We ran PET-OMat-S (machine-learned potential) on a (101)-oriented surface of Hf5MnRh4 (P4/mmm) (film thickness 9.4 Å) and found that its surface energy is 2.1 J/m2.

When a (10-17)-oriented surface of SrPd2Sn (R-3m) is calculated with PBEsol, the surface energy is 0.9 J/m2.

We ran HSE06 on a (110)-oriented surface of MnRh2Ga (Fm-3m) (film thickness 4.2 Å) (remark: doubtful: it includes the strain energy of another functional's geometry) and found that its surface energy is 1.9 J/m2.

When the (210) surface of BeO (Fm-3m) is calculated with r²SCAN (remark: perhaps lowered by a distortion), the surface energy is 0.5 J/m2.

When a (010)-oriented surface of Ba2Y2O5 (C2/m) (terminated by Ba2Y2O5 over Ba2Y2O5) is calculated with r²SCAN, the surface energy is 0.9 J/m2.

When the (10-12) surface of EuAgP (P63/mmc) (ending in AgP over 2 Eu) is calculated with r²SCAN, the surface energy is 0.8 J/m2.

We ran r²SCAN on a (001)-oriented surface of AgMg2InS4 (I-42m) (terminated by a half layer of Mg over 2 S) and found that its surface energy is 0.9 J/m2.

When a (101)-oriented surface of VMo4GeSi2 (I4/mcm) (film thickness 8.6 Å) is calculated with PBEsol, the surface energy is 2.4 J/m2.

We ran r²SCAN on a (112)-oriented surface of nickel(II) chromate (Cmcm) and found that its surface energy is 0.6 J/m2.

We ran r²SCAN on a (100)-oriented surface of KBaScMoO6 (F-43m) and found that its surface energy is 1.0 J/m2.

When a (10-11)-oriented surface of tristrontium aluminate (R-3) is calculated with r²SCAN+rVV10, the surface energy is 1.2 J/m2.

We ran r²SCAN+rVV10 on the (101) surface of W3MoCr2 (P4/mmm) (8.7 Å film) (remark: doubtful: a missing or small moment may come from starting with too little spin, or none) and found that its surface energy is 4.1 J/m2.